Calculated properties

Formula; Symmetry; System; Functional; Result; lab value
HgIn2Se4; Pc, no. 7; -; r2SCAN+rVV10, averaged at 300 K; average hole effective mass 1.23 m_0; -
V3GeN; Cmcm; -; DFT-r2SCAN; "G 84 GPa; Young's modulus of elasticity 223 GPa"; -
griceite (LiF); -; -; DFT-PBEsol; electron effective mass m* 0.88 m_0; -
LaIr2As2; P4/nmm, no. 129; -; DFT-r2SCAN; formation energy -0.89 eV per atom; -
zincblende Si0.5Ge0.5; -; -; DFT-r2SCAN; mixing enthalpy (reference states: Ge and Si, both in space group Fd-3m) 22.64 meV/atom; -
Li2TiO3; Imm2, no. 44; -; DFT-r2SCAN; "maximum electromechanical coupling coefficient k_t² 37.7 %; highest longitudinal piezoelectric charge constant 29.5 pC/N; highest longitudinal piezoelectric stress constant 5.10 C/m2; largest thin-film transverse piezoelectric coefficient e31,f 2.11 C/m2; maximum longitudinal piezoelectric voltage coefficient 80.4 mV m/N; maximum piezoelectric energy-harvesting FOM (e31,f)²/(ε_0ε_r) 24.6 GPa"; -
CsZnCl3; Pm-3m, no. 221; -; PBEsol+D3; "harmonic mean of the directional hole effective masses 1.203 m_0; shear modulus (VRH average) 23.82 GPa; Young's modulus (Voigt–Reuss–Hill average) 60.61 GPa; C11 69.80 GPa; C12 31.65 GPa"; -
NiAlBO4; Pnma, no. 62; -; r2SCAN+U; "G 123 GPa; Young's modulus of elasticity 308 GPa"; -
Th2GeO6; Ccce; -; DD-r2SCANH with spin-orbit coupling; DD-r2SCANH minimum direct gap minus fundamental gap 0.00 eV; -
Nb6Mo2C7; P4332; -; DFT-r2SCAN; "planar-surface αs 35 %; Q_LSP (−ε′/ε″) at 633 nm 0.34; power reflection coefficient at 633 nm 61 %; T_vis (daylight, 10 nm thick film) 24 %; ΔR between polarizations at 633 nm 0 points; intermediate-to-maximum principal plasma frequency ratio 1"; -
SnSi5; I-4m2, no. 119; ε_biax = +3% in the (001) plane; B3LYP; calculated band gap 1.29 eV; -
Heusler LiNi2Sn; -; -; r2SCAN+rVV10; "ρ_calc 7.78 g/cm³; E_hull (compound itself excluded from the hull) 21 meV/atom; energy of cohesion 3.96 eV per atom; electronic density of states at the Fermi level N(EF) 0.57 per eV per atom"; -
YRh2Zn3; Pmma; -; DFT-PBEsol; volume per atom 16.1 Å^3/atom; -
Ba2ZnBr2Cl4; P21, no. 4; -; r2SCAN+rVV10; volume per atom 28.4 Å^3/atom; -
hcp Mg; -; -; DFT-PBEsol; "cell parameter a 3.182 angstrom; cell length c 5.139 angstrom; ρ_calc 1.792 g/cm³; mean nearest-neighbor separation 3.159 angstrom"; a = 3.21, c = 5.21 Å (cph), density 1.738 g/cm³ (at STP)
KTa4O9F3; P213, no. 198; -; DFT-PBEsol; ρ_calc 5.46 g/cm³; -